DFT results

- Ni: r²SCAN unit-cell volume 42.11 Å³, number of atoms in the cell 4, volume per atom 10.53 Å³
- YZrSb (space group I4/mmm): r2SCAN+rVV10 unit-cell volume (12 atoms) 301.7 Å³